Computed values

Calculations on ZnAl2SnO6 (space group P1) with r2SCAN+rVV10 yield a crystallographic density Dx of 5.40 g/cc, a decomposition energy ΔEd (compound minus competing phases) of 86 meV per atom and an energy of cohesion of 5.54 eV atom⁻¹.
Calculations on LaBiSbO6 (space group P2_1/c) with r2SCAN+rVV10 yield a crystallographic density Dx of 7.57 g/cc, a decomposition energy ΔEd (compound minus competing phases) of 3 meV per atom and an energy of cohesion of 5.11 eV atom⁻¹.
Calculations on TlAgTe2 (space group I-42d) with r2SCAN+rVV10 yield a crystallographic density Dx of 6.82 g/cc, a decomposition energy ΔEd (compound minus competing phases) of 70 meV per atom, an energy of cohesion of 2.75 eV atom⁻¹ and a density of states at the Fermi energy of 0.005 per eV per atom.
With r2SCAN+rVV10, we obtain for Ge32Te18Se12S38 glass (remark: a learned potential made the glass) a mass density ρm of 3.73 g/cc.
With r2SCAN+rVV10, we obtain for Mn2TaS6 (space group C2/m) a crystallographic density Dx of 4.58 g/cc.
Calculations on BiNiO4 (space group I4_1md) with r2SCAN+U yield a crystallographic density Dx of 7.82 g/cc and a decomposition energy ΔEd (compound minus competing phases) of 97 meV per atom.
Calculations on Bi2MgTiO6 (space group Pc) with r2SCAN+rVV10 yield a crystallographic density Dx of 7.95 g/cc, a decomposition energy ΔEd (compound minus competing phases) of 13 meV per atom and an energy of cohesion of 5.20 eV atom⁻¹.
With r2SCAN meta-GGA, we obtain for SrRu2O4 (space group I41) a crystallographic density Dx of 6.28 g/cc, a decomposition energy ΔEd (compound minus competing phases) of 116 meV per atom and an energy of cohesion of 5.28 eV atom⁻¹.